r²SCAN run on Ga₈As₇N in F4̄3m, No. 216 finished: unit-cell volume = 1352 Å³, number of atoms in the cell = 64